| Crystal | Symmetry | Functional | Remark | Result |
|---|---|---|---|---|
| C3BrN | P21/m | LDA | doubtful: it relaxed to a cell whose proportions differ from the given one's by over 8% | average electron effective mass 0.77 m₀ |
| CsCeP2S6 | P2_1/c, No. 14 | r2SCAN+rVV10 | - | Cs 5p electron count per atom (filled states) 6.0; DOS-weighted average of E − E_VBM over occupied Cs 5p states -8.18 eV; Ce 5d electron count per atom (filled states) 1.7; Ce 4f electron count per atom (filled states) 1.2; DOS-weighted average of E − E_VBM over occupied Ce 4f states -0.18 eV; P 3p electron count per atom (filled states) 2.9 |